Calculated properties

crystal, space group, case, method, energy of cleavage [J m⁻²]
WSeS, C2/m, "2D form, 2 layers", MACE-MPA-0+D3(BJ) (machine-learned potential), 0.53